DFT results

We ran r²SCAN+rVV10 on CuPuCl4 (space group C2/c) and found that its unit-cell volume is 647.0 Å³, its number of formula units Z is 4 and its volume per atom is 26.96 Å³. We ran r²SCAN on tetragonal Y4Rh7Ge6 (space group I4/mmm) and found that its unit-cell volume is 605.9 Å³ and its number of atoms in the cell is 34. When In5P2As3 (space group Imm2) is calculated with GFN1-xTB (tight binding), the cell volume (20 atoms) is 548.2 Å³. When rhombohedral LaYZnAl3 (space group R3m) is calculated with r²SCAN, the cell volume V (hexagonal axes) is 376.9 Å³ and the number of formula units Z is 3. When trigonal CdZnS2 (space group P3m1) is calculated with LDA, the unit-cell volume is 84.09 Å³ and the number of formula units Z is 1. When farringtonite Mg3(PO4)2 (space group P21/c) is calculated with rev-vdW-DF2, the unit cell volume is 321.6 Å³ and the number of atoms in the cell is 26. When Pt (space group Fm-3m) is calculated with PBE, the volume of the conventional unit cell is 62.34 Å³ and the number of atoms in the cell is 4. We ran MACE-MPA-0 (machine-learned potential) on cubic CsKSnCl6 (space group F-43m) and found that its unit cell volume is 1161 Å³ and its number of atoms in the cell is 36. We ran r²SCAN on corundum-type Mg4Ta2O9 (space group P-3c1) and found that its unit cell volume is 321.9 Å³ and its number of atoms in the cell is 30. We ran WC on trigonal SrCaMgH6 (space group P3m1) and found that its unit cell volume is 99.42 Å³ and its number of atoms in the cell is 9. When orthorhombic Na2NiO2 (space group Immm) is calculated with PBEsol, the volume of the unit cell (Z = 2) is 121.8 Å³. We ran vdW-DF-cx on In3Ga3As4Bi2 (space group P3m1) and found that its unit cell volume is 353.1 Å³ and its number of formula units Z is 1.